Formula  Symmetry  Method  Remark  Result
tetragonal Ag2CuCoCa4N2  I4/mmm  r2SCAN+rVV10  -  energy of formation -0.49 eV/atom
crystalline Ir3Al/a-ZrO2 stack, with 4.5 interfacial O atoms per nm²  -  r2SCAN  a learned potential made the glass  work function of the parted electrode 5.514 eV; unrelaxed work of separation 2.899 J/m²